SrLaCuSi3 (Fmmm) by r2SCAN → hyperbolic window width ΔE 0.00 eV, C* (CIE L*C*h) 5, L* 72, color coordinate a* -5, colour coordinate b* 1, lowest of the three principal plasma energies 2.08 eV
La4Cu3Sb8 (I-42m) by r2SCAN → hyperbolic window width ΔE 0.42 eV, C* (CIE L*C*h) 1, L* 71.2, color coordinate a* 0.00, colour coordinate b* -1, lowest of the three principal plasma energies 1.45 eV
Zr4CN3 (R-3m) by r2SCAN → hyperbolic window width ΔE 0.00 eV, C* (CIE L*C*h) 57, L* 85, color coordinate a* 6, colour coordinate b* 56, lowest of the three principal plasma energies 5.99 eV